Simulation summary

Formula & Space group & Case & Functional & Result \\
\hline
HfZr2Ni3PdAs4 & Pm & - & r²SCAN & E_above_hull 36 meV per atom; atomisation energy per atom 5.15 eV per atom; D(EF) 0.15 per eV per atom; band-structure Sommerfeld coefficient γ_band 3.8 mJ/(mol K²); calculated density 8.63 g/cm^3; formation energy E_f calculated with spin–orbit coupling (SOC) -0.847 eV per atom \\
intermetallic BaRh & R-3m, #166 & - & r2SCAN+rVV10 & E_above_hull 11 meV per atom; atomisation energy per atom 4.20 eV per atom; D(EF) 1.09 per eV per atom; band-structure Sommerfeld coefficient γ_band 5.12 mJ/(mol K²); calculated density 5.66 g/cm^3 \\
zinc aluminum telluride (ZnAl2Te4) & I-4, #82 & - & first-order quasi-harmonic phonons in HSE06 (with r2SCAN's k-mesh correction) & HSE06 bulk modulus (Reuss average) at 300 K 31.3 GPa; HSE06 direction-averaged linear CTE at 300 K 8.7 ppm/K; HSE06 Grüneisen parameter γ at 300 K 0.67; Cp(300 K) from HSE06 164.5 J/(mol K); thermal pressure coefficient γV at 300 K calculated with HSE06 0.83 MPa/K; HSE06 volume at 300 K including vibrational effects 31.38 Å³/atom \\
Nb8RhSi2Sb4 & I-42m, #121 & - & r²SCAN & E_above_hull 18 meV per atom; atomisation energy per atom 5.64 eV per atom; D(EF) 0.52 per eV per atom; band-structure Sommerfeld coefficient γ_band 18.3 mJ/(mol K²); calculated density 8.48 g/cm^3; formation energy E_f calculated with spin–orbit coupling (SOC) -0.542 eV per atom \\
YPt3B & P4mm & - & r²SCAN & E_above_hull 0.0 meV per atom; atomisation energy per atom 6.48 eV per atom; D(EF) 0.17 per eV per atom; band-structure Sommerfeld coefficient γ_band 1.95 mJ/(mol K²); calculated density 14.39 g/cm^3; formation energy E_f calculated with spin–orbit coupling (SOC) -0.970 eV per atom \\
intermetallic NbWMo & C2/m, #12 & - & r²SCAN & E_above_hull 37 meV per atom; atomisation energy per atom 6.75 eV per atom; D(EF) 0.46 per eV per atom; band-structure Sommerfeld coefficient γ_band 3.24 mJ/(mol K²); calculated density 12.57 g/cm^3; formation energy E_f calculated with spin–orbit coupling (SOC) -0.060 eV per atom \\
iron(II) dihydrogen diphosphate (FeH2P2O7) & C2/c, #15 & - & r2SCAN+U & isochoric molar heat capacity at 50 K 26 J/(mol K); isochoric molar heat capacity at 100 K 71 J/(mol K); isochoric molar heat capacity at 200 K 128 J/(mol K); isochoric molar heat capacity at 298 K 168 J/(mol K); isochoric molar heat capacity at 600 K 234 J/(mol K); isochoric molar heat capacity at 1000 K 266 J/(mol K) \\
La2RuFeSi4 & Amm2 & - & PBEsol+DMFT & linear specific heat coefficient γ 13.432 mJ/(mol K²) \\
FeTiF6 & P-1 & - & r2SCAN+U & isochoric molar heat capacity at 50 K 35.2 J/(mol K); isochoric molar heat capacity at 100 K 84.0 J/(mol K); isochoric molar heat capacity at 200 K 140.0 J/(mol K); isochoric molar heat capacity at 298 K 165.6 J/(mol K); isochoric molar heat capacity at 600 K 189.6 J/(mol K); isochoric molar heat capacity at 1000 K 196.0 J/(mol K) \\
intermetallic NbPd6Bi & P4/mmm, #123 & - & r²SCAN & E_above_hull 36 meV per atom; atomisation energy per atom 4.47 eV per atom; D(EF) 0.64 per eV per atom; band-structure Sommerfeld coefficient γ_band 12.08 mJ/(mol K²); calculated density 11.94 g/cm^3; formation energy E_f calculated with spin–orbit coupling (SOC) -0.292 eV per atom \\
intermetallic MgPdCuIn & F-43m, #216 & - & r²SCAN & E_above_hull 32 meV per atom; atomisation energy per atom 3.43 eV per atom; D(EF) 0.29 per eV per atom; band-structure Sommerfeld coefficient γ_band 2.68 mJ/(mol K²); calculated density 7.93 g/cm^3 \\
intermetallic Ca2CuZn4Ga3 & P-4m2, #115 & - & r²SCAN & E_above_hull 57 meV per atom; atomisation energy per atom 2.58 eV per atom; D(EF) 0.42 per eV per atom; band-structure Sommerfeld coefficient γ_band 9.9 mJ/(mol K²); calculated density 5.55 g/cm^3 \\
intermetallic CoGa2 & P4/mmm, #123 & - & PBEsol+DMFT & linear specific heat coefficient γ 4.770 mJ/(mol K²) \\
intermetallic CrMn4Al3 & P4/mmm, #123 & - & r²SCAN & E_above_hull 40 meV per atom; atomisation energy per atom 3.61 eV per atom; D(EF) 0.54 per eV per atom; band-structure Sommerfeld coefficient γ_band 10.24 mJ/(mol K²); calculated density 5.32 g/cm^3 \\
lithium iridium molybdenum oxide (LiIrMo3O8) & P6_3mc, #186 & - & r2SCAN+U, harmonic, at constant volume & harmonic lattice specific heat at T = 298 K at the r²SCAN+U level 229 J/(mol K) \\
Y2AsP & R-3m, #166 & - & r²SCAN & E_above_hull 3 meV per atom; atomisation energy per atom 5.46 eV per atom; D(EF) 0.08 per eV per atom; band-structure Sommerfeld coefficient γ_band 0.72 mJ/(mol K²); calculated density 4.95 g/cm^3 \\
barium titanium nitride (Ba5Ti2N6) & P-1, #2 & - & r²SCAN & isochoric molar heat capacity at 50 K 87 J/(mol K); isochoric molar heat capacity at 100 K 161 J/(mol K); isochoric molar heat capacity at 200 K 237 J/(mol K); isochoric molar heat capacity at 298 K 273 J/(mol K); isochoric molar heat capacity at 600 K 308 J/(mol K); isochoric molar heat capacity at 1000 K 318 J/(mol K) \\
intermetallic Re4Fe2PtPd3 & P4mm, #99 & fixed Re4Fe2PtNi3 cell & PBEsol+DMFT & linear specific heat coefficient γ 50.62 mJ/(mol K²) \\
GaTi2V2S8 & Imm2 & - & r²SCAN & E_above_hull 0.0 meV per atom; atomisation energy per atom 4.81 eV per atom; D(EF) 0.05 per eV per atom; band-structure Sommerfeld coefficient γ_band 1.7 mJ/(mol K²); calculated density 3.56 g/cm^3 \\
manganese uranium selenide (MnUSe4) & P2/m, #10 & - & r2SCAN+rVV10 & E_above_hull 92 meV per atom; atomisation energy per atom 4.40 eV per atom; D(EF) 0.29 per eV per atom; band-structure Sommerfeld coefficient γ_band 4.14 mJ/(mol K²); calculated density 6.51 g/cm^3; formation energy E_f calculated with spin–orbit coupling (SOC) -1.043 eV per atom \\
K3LaTh2Te6 & C2/m & - & r2SCAN+rVV10 & E_above_hull 34 meV per atom; atomisation energy per atom 4.39 eV per atom; D(EF) 0.59 per eV per atom; band-structure Sommerfeld coefficient γ_band 16.6 mJ/(mol K²); calculated density 5.63 g/cm^3; formation energy E_f calculated with spin–orbit coupling (SOC) -1.491 eV per atom \\
intermetallic Pa3Au4Zn2 & C2/m, #12 & - & r2SCAN+rVV10, harmonic & maximum phonon wavenumber at the r2SCAN level 204 cm⁻¹; entropy of lattice vibrations at 298 K at the r2SCAN level 396.9 J/(mol K); largest imaginary phonon frequency (r2SCAN, given as negative, 0 if none) 0 cm⁻¹; square root of the one-axis MSD of zinc atoms at 0 K from vdW-corrected r²SCAN 0.0474 angstrom; mean vibration frequency of zinc atoms with the r²SCAN meta-GGA 148 cm⁻¹; r²SCAN average force constant of zinc 97 N/m \\
Mn7Fe(PO4)12 & P1, #1 & - & r2SCAN+U & E_above_hull 97 meV per atom; D(EF) 0.33 per eV per atom; band-structure Sommerfeld coefficient γ_band 52.4 mJ/(mol K²); calculated density 3.38 g/cm^3 \\
Hf2Mo & P-3m1 & - & PBEsol+DMFT & linear specific heat coefficient γ 9.978 mJ/(mol K²) \\